DFT results

At the r2SCAN level, Au2NiZn (space group P4/mmm, tetragonal) shows a hull distance of 21 meV per atom, a crystal binding energy relative to isolated atoms of 3.36 eV/atom, a density of states at the Fermi level of 0.26 per eV per atom, a bare Sommerfeld coefficient of 2.44 mJ/(mol K²), a D_calc of 14.67 g/cm^3 and a DFT+SOC formation energy of -0.140 eV/atom. According to r2SCAN, AsGa4P3 (space group Cm, monoclinic) has a mean linear thermal expansivity at 300 K of 4.934 ppm/K, a Grüneisen γ(300 K) of 0.704, a C_P(T = 300 K) of 177.36 J/(mol K) and an entropy at 298.15 K of 218.40 J/(mol K). At the r2SCAN+rVV10 level, CdInSbSe (space group R3m, rhombohedral) shows a vib. entropy (50 K) of 36.8 J/(mol K), a vib. entropy (100 K) of 79.6 J/(mol K), a vib. entropy (200 K) of 139.2 J/(mol K), a vib. entropy (298 K) of 176.8 J/(mol K), a vib. entropy (600 K) of 245.6 J/(mol K) and a vib. entropy (1000 K) of 296.0 J/(mol K). At the PBEsol+DMFT level, Mo2S2Te4W (space group P3m1, trigonal) (+2% [11-20] uniaxial strain) shows an electronic specific heat coefficient C_el/T of 1.710 mJ/(mol K²). At the r2SCAN level, AsPdS (space group Pmn21, orthorhombic) shows a hull distance of 26 meV per atom, a crystal binding energy relative to isolated atoms of 3.69 eV/atom, a density of states at the Fermi level of 0.55 per eV per atom, a bare Sommerfeld coefficient of 3.90 mJ/(mol K²) and a D_calc of 6.40 g/cm^3. At the r2SCAN level, the Ni13In9 IMC shows a volume change relative to the constituent elements of -14.6 %, a formation energy of -268 kJ/mol and an energy relative to competing phases of 119 kJ/mol. At the r2SCAN level, Cu4HfZr3 (space group Cm, monoclinic) shows a hull distance of 30 meV per atom, a crystal binding energy relative to isolated atoms of 5.02 eV/atom, a density of states at the Fermi level of 0.86 per eV per atom, a bare Sommerfeld coefficient of 16.24 mJ/(mol K²), a D_calc of 8.52 g/cm^3 and a DFT+SOC formation energy of -0.140 eV/atom. According to r2SCAN, Nb2NiRh (space group P4/mmm, tetragonal) has a hull distance of 55 meV per atom, a crystal binding energy relative to isolated atoms of 6.04 eV/atom, a density of states at the Fermi level of 0.89 per eV per atom, a bare Sommerfeld coefficient of 8.36 mJ/(mol K²) and a D_calc of 9.72 g/cm^3.